DFT results

Calculations on Sr2YWO6 (space group P21/c) with r2SCAN+U yield an electron effective mass along the b axis of 0.68 mₑ, an electron m* (∥ a) of 0.73 mₑ and an out-of-plane (⊥ ab) electron effective mass m* of 30 mₑ.
With DFT (r2SCAN), we obtain for Na₅InS₄ (space group P2₁/m) (at 300 K) a 50% thermal conductivity accumulation frequency at 100 nm grain size of 41 cm^-1 and a 90% thermal conductivity accumulation frequency at 100 nm grain size of 179 cm^-1.
Calculations on Cu₂PS₄ (space group I-42m) (+2.4% biaxial strain in the (001) plane) with SevenNet-l3i5 (machine-learned potential) yield a volume of 20.0 Å^3/atom.
Calculations on LaNiPdSbAs (space group P4/nmm) with DFT (r2SCAN) yield a ρλ figure of merit along the worst transport axis of 27.3 ×10⁻¹⁶ Ω m².
Calculations on Sc₄In₂O₉ (space group P-3c1) (at 300 K) with DFT (r2SCAN) yield a κph ∥ a of 9.5 W/m-K, a phonon thermal conductivity along b of 9.5 W/m-K and a κL,c of 10 W/m-K.
With DFT (r2SCAN), we obtain for IrPt₂ (space group P-3m1) an absorption cross section per unit volume of a small sphere in water from 400 to 700 nm of 9.4 μm²/μm³ and an absorption cross section per unit volume of a small sphere in water from 700 to 1350 nm of 1.5 μm²/μm³.
With a dielectric-dependent hybrid + SOC, we obtain for the PbHfO₃/BiScO₃ heterojunction, coherently strained to (001)-oriented BaSnO₃ a band offset VBM(PbHfO₃) − VBM(BiScO₃) of 0.185 eV, a computed bandgap of PbHfO₃ of 3.327 eV and a computed bandgap of BiScO₃ of 3.422 eV.
Calculations on PuZrAs₂ (space group R-3m) with DFT (r2SCAN) yield a solar energy absorption of an opaque layer of 51 %, a luminous transmittance of a 10 nm thick film of 35 %, a width of the hyperbolic region of 0.00 eV and an average interband contribution to Im(ε) in the 800–2500 nm range of 34.
With r2SCAN+U, we obtain for Ba₄Cu₂Sc₂O₉ (space group Fmmm) an average atomic basin volume of barium from Bader analysis of 24.1 Å³, an average atomic basin volume of copper from Bader analysis of 16.5 Å³, an average atomic basin volume of scandium from Bader analysis of 8.2 Å³ and an average atomic basin volume of oxygen from Bader analysis of 14.1 Å³.
With DFT (r2SCAN), we obtain for YScP₂ (space group P4/mmm) an imaginary dielectric function ε2 (interband only) at 0.5 eV of 1.6, an imaginary dielectric function ε2 (interband only) at 0.75 eV of 1.0, an imaginary dielectric function ε2 (interband only) at 1 eV of 6.9, an imaginary dielectric function ε2 (interband only) at 1.25 eV of 14, an imaginary dielectric function ε2 (interband only) at 1.5 eV of 14 and an imaginary dielectric function ε2 (interband only) at 2 eV of 12.
Calculations on Li on Ga's site next to Zr on Ga's site in β-Ga2O3 (space group C2/m) with DFT (r2SCAN) yield a complex binding energy (positive if bound) for Li_Ga (q = +1) + Zr_Ga (q = +1) → (Li_Ga-Zr_Ga) (q = +2) of -0.19 eV, a complex binding energy (positive if bound) for Li_Ga (q = 0) + Zr_Ga (q = +1) → (Li_Ga-Zr_Ga) (q = +1) of 0.36 eV, a complex binding energy (positive if bound) for Li_Ga (q = -1) + Zr_Ga (q = +1) → (Li_Ga-Zr_Ga) (q = 0) of 0.83 eV and a complex binding energy (positive if bound) for Li_Ga (q = -2) + Zr_Ga (q = +1) → (Li_Ga-Zr_Ga) (q = -1) of 1.19 eV.
Calculations on As on Sc's site in zircon-type ScAsO4 (space group I41/amd) with hybrid DFT (HSE06) (remark: further charges may be stable) yield a (2+/0) level relative to the valence band maximum of 1.37 eV and a (2+/0) level's depth below the conduction band minimum of 4.63 eV.
With r2SCAN+rVV10, we obtain for MgCd₃S₄ (space group P-43m) (at 300 K) a lattice heat conductivity of 7.8 W/m-K, a kL (no isotope scattering) of 8.0 W/m-K, a polycrystalline lattice thermal conductivity (100 nm grain size) of 3.6 W/m-K, a lattice contribution to the thermal diffusivity of 5.0 mm²/s, an isochoric heat capacity per unit volume of 1.55 MJ/(m³ K) and a specific-heat-weighted anharmonic phonon linewidth in percent of frequency of 1.3.
With DFT (r2SCAN), we obtain for the (11-1) surface of Nd2AlGe6 (space group C2/m) (ending in 3 Ge over 2 Nd) a vacuum work function of 4.14 eV.
With DFT (r2SCAN), we obtain for Ba₃AlSe₄Cl (space group Pnma) a r2SCAN gap without SOC of 3.31 eV.
With strained cells' levels (r2SCAN, without spin-orbit coupling), we obtain for RbSbBrF₃ (space group P-1) a deformation potential constant for holes of 1.1 eV.